Task: estimate the r²SCAN with HSE06 band edges result for Hᵢ in Cu₂CdGeTeS₃ (space group No. 8) (Δμ at the growth limit of lowest defect ΔHf).
Answer: formation energy at the VBM for charge state +1 0.93 eV, formation energy at the VBM for charge state 0 1.79 eV and formation energy at the VBM for charge state -1 3.01 eV

Q: What does r²SCAN with HSE06 band edges give for F_S in KNbS₂ (space group No. 194) (Δμ at the growth limit of lowest defect ΔHf)?
A: The formation energy at the VBM for charge state +1 is 2.02 eV, the formation energy at the VBM for charge state 0 is 2.45 eV, the formation energy at the VBM for charge state -1 is 3.36 eV, the formation energy at the VBM for charge state -2 is 4.70 eV and the formation energy at the VBM for charge state -3 is 6.52 eV.